First-principles data

Cs2KCu3P2 (space group R-3m, rhombohedral) was studied in r2SCAN+rVV10 shifted to the HSE06 gap, where its calculated energy difference ΔE (absorption onset minus band gap) equals 0.06 eV, its lowest photon energy with direct absorption coefficient α_dir ≥ 10 μm⁻¹ equals 2.53 eV, its direct absorption coefficient at 589 nm equals 0.00 per μm and its ideal solar conversion efficiency of a 0.5 micron thick PV cell without phonon-assisted absorption equals 16.8 %.
KYPo2 (space group R-3m, rhombohedral) was studied in r2SCAN shifted to the HSE06 gap with spin–orbit coupling, where its calculated energy difference ΔE (absorption onset minus band gap) equals 0.83 eV, its lowest photon energy with direct absorption coefficient α_dir ≥ 10 μm⁻¹ equals 2.00 eV, its direct absorption coefficient at 589 nm equals 19 per μm and its ideal solar conversion efficiency of a 0.5 micron thick PV cell without phonon-assisted absorption equals 11.9 %.
Within r2SCAN+rVV10 shifted to the HSE06 gap, OsO2F3 (space group Pc, monoclinic) is found to have a calculated energy difference ΔE (absorption onset minus band gap) of 0.00 eV, a lowest photon energy with direct absorption coefficient α_dir ≥ 10 μm⁻¹ of 2.39 eV, a direct absorption coefficient at 589 nm of 0.00 per μm and an ideal solar conversion efficiency of a 0.5 micron thick PV cell without phonon-assisted absorption of 12.8 %.
Within r2SCAN+U shifted to the HSE06 gap, Sr2MnPdO6 (space group R-3m, rhombohedral) is found to have a calculated energy difference ΔE (absorption onset minus band gap) of 0.05 eV, a lowest photon energy with direct absorption coefficient α_dir ≥ 10 μm⁻¹ of 2.34 eV, a direct absorption coefficient at 589 nm of 3.6 per μm and an ideal solar conversion efficiency of a 0.5 micron thick PV cell without phonon-assisted absorption of 21.1 %.
Ba9Ta2(N3)N9 (space group P-1, triclinic) was studied in r2SCAN shifted to the HSE06 gap, where its calculated energy difference ΔE (absorption onset minus band gap) equals 0.11 eV, its lowest photon energy with direct absorption coefficient α_dir ≥ 10 μm⁻¹ equals 2.50 eV, its direct absorption coefficient at 589 nm equals 0.00 per μm and its ideal solar conversion efficiency of a 0.5 micron thick PV cell without phonon-assisted absorption equals 16.1 %.
Within r2SCAN+U shifted to the HSE06 gap, Fe5O(PO4)3 (space group P21/m) is found to have a calculated energy difference ΔE (absorption onset minus band gap) of 0.15 eV, a lowest photon energy with direct absorption coefficient α_dir ≥ 10 μm⁻¹ of 4.17 eV, a direct absorption coefficient at 589 nm of 1.5 per μm and an ideal solar conversion efficiency of a 0.5 micron thick PV cell without phonon-assisted absorption of 13.9 %.
Within r2SCAN+rVV10 shifted to the HSE06 gap, LiGeN (space group P63mc) is found to have a calculated energy difference ΔE (absorption onset minus band gap) of 0.93 eV, a lowest photon energy with direct absorption coefficient α_dir ≥ 10 μm⁻¹ of 3.16 eV, a direct absorption coefficient at 589 nm of 0.00 per μm and an ideal solar conversion efficiency of a 0.5 micron thick PV cell without phonon-assisted absorption of 2.1 %.
Bi2S3 (space group C2/m) was studied in r2SCAN+rVV10 shifted to the HSE06 gap, where its calculated energy difference ΔE (absorption onset minus band gap) equals 0.63 eV, its lowest photon energy with direct absorption coefficient α_dir ≥ 10 μm⁻¹ equals 2.32 eV, its direct absorption coefficient at 589 nm equals 5.0 per μm and its ideal solar conversion efficiency of a 0.5 micron thick PV cell without phonon-assisted absorption equals 18.0 %.
P2Se3 (diphosphorus triselenide) (space group P2_1/c, monoclinic) was studied in r2SCAN+rVV10 shifted to the HSE06 gap, where its calculated energy difference ΔE (absorption onset minus band gap) equals 0.18 eV, its lowest photon energy with direct absorption coefficient α_dir ≥ 10 μm⁻¹ equals 2.80 eV, its direct absorption coefficient at 589 nm equals 0.00 per μm and its ideal solar conversion efficiency of a 0.5 micron thick PV cell without phonon-assisted absorption equals 8.9 %.
Within r2SCAN shifted to the HSE06 gap, Tl2Rh2NpS6 (space group C2/m) is found to have a calculated energy difference ΔE (absorption onset minus band gap) of 0.30 eV, a lowest photon energy with direct absorption coefficient α_dir ≥ 10 μm⁻¹ of 1.94 eV, a direct absorption coefficient at 589 nm of 15 per μm and an ideal solar conversion efficiency of a 0.5 micron thick PV cell without phonon-assisted absorption of 23.2 %.
Within r2SCAN+rVV10 shifted to the HSE06 gap, BaP2 (space group C2/m, monoclinic) is found to have a calculated energy difference ΔE (absorption onset minus band gap) of 0.20 eV and an ideal solar conversion efficiency of a 0.5 micron thick PV cell without phonon-assisted absorption of 8.2 %.
Li3In3CrCl8 (space group C2/m, monoclinic) was studied in r2SCAN+U shifted to the HSE06 gap, where its calculated energy difference ΔE (absorption onset minus band gap) equals 0.73 eV, its lowest photon energy with direct absorption coefficient α_dir ≥ 10 μm⁻¹ equals 3.46 eV, its direct absorption coefficient at 589 nm equals 0.029 per μm and its ideal solar conversion efficiency of a 0.5 micron thick PV cell without phonon-assisted absorption equals 7.2 %.